With r2SCAN+rVV10, we obtain for CeScSi (I4/mmm, tetragonal) a shear elastic modulus of 41 GPa and a modulus of elasticity of 102 GPa.